Computed values

[r2SCAN+rVV10 with HSE06 band edges] zinc-blende BN(110) on top of tetragonal GeO2(110): valence band step from GeO2 to BN = 2.35 eV, conduction band step from GeO2 to BN = 4.39 eV
[DFT-r2SCAN] SrIn in Fdd2, (111) surface, ending in Sr over Sr and 2 In: vacuum work function = 3.00 eV
[DFT-r2SCAN] BaPd2Ga in R-3m, no. 166: lattice constant a = 4.421 Å, crystallographic density D_x = 7.366 g/cm3, average nearest-neighbor distance ⟨d_NN⟩ = 2.774 Å, mean interatomic distance between palladium and its 6 nearest neighbouring atoms = 2.670 Å
[DFT-r2SCAN] CuAgAuGa in F-43m, no. 216: average Bader charge of Cu = 0.25 e, average Bader charge of Ag = -0.07 e, average Bader charge of Au = -0.73 e, average Bader charge of Ga = 0.55 e
[DFT-r2SCAN] CaPd12Bi3 in P4/mmm, no. 123: average Bader charge of Ca = 1.33 e, average Bader charge of Pd = -0.28 e, average Bader charge of Bi = 0.70 e
[HSE06 with spin–orbit coupling] HgIn2S4 in Fd-3m, holes: Seebeck coefficient at 900 K and a carrier concentration of 1e+18 cm⁻³ = 801 μV/K, Seebeck coefficient at 900 K and a carrier concentration of 1e+19 cm⁻³ = 606 μV/K, Seebeck coefficient at 900 K and a carrier concentration of 1e+20 cm⁻³ = 408 μV/K, Seebeck coefficient at 900 K and a carrier concentration of 1e+21 cm⁻³ = 211 μV/K
[DFT-HSE06] C22H12N2O2S in P-1, no. 2: calculated bandgap energy = 1.58 eV
[MACE-MPA-0 (machine-learned potential)] MnFe3Ni8 in Fmmm, no. 69: bulk modulus = 186 GPa